Calculated properties

AuPbBi (space group P3m1) by v2-sregTM → density of electronic states g(E) within roughly 0.2 eV on either side of the Fermi level 0.470 states/eV per atom, average electron speed at the Fermi level 9.685 10⁵ m/s
LuCuSn (space group P6_3/mmc) by r2SCAN+SOC → density of electronic states g(E) within roughly 0.2 eV on either side of the Fermi level 0.300 states/eV per atom
Fe3SnCd2 (space group P4/mmm), lattice fixed to that of Fe3GaCd2 by DFT (LDA) (remark: doubtful: it relaxed to a cell whose proportions differ from the given one's by over 8%) → density of electronic states g(E) within roughly 0.2 eV on either side of the Fermi level 1.257 states/eV per atom, spin polarization near EF -73.71 %, maximum site-projected spin moment 2.370 Bohr magnetons, magnetocrystalline anisotropy energy (MAE, easy axis positive) -0.107 meV per atom, E_MCA/V (easy axis positive) -1.268 MJ/m³, atomic orbital magnetic moment (most magnetic element) 0.058 Bohr magnetons
ZrCoNi6 (space group P4/mmm) by hybrid DFT (HSE06) → density of electronic states g(E) within roughly 0.2 eV on either side of the Fermi level 0.304 states/eV per atom, spin polarization near EF -60.97 %, maximum site-projected spin moment 2.367 Bohr magnetons